## ScYLa₂Te₄ (P2/m, No. 10)
r²SCAN+rVV10 results
average partial charge on lanthanum by Bader partitioning: 1.43 e
average partial charge on yttrium by Bader partitioning: 1.67 e
average partial charge on scandium by Bader partitioning: 1.54 e
average partial charge on tellurium by Bader partitioning: -1.52 e

## VTa₈Zn₇O₂₈ (P1, No. 1)
r²SCAN results
ΔHf: -2.60 eV per atom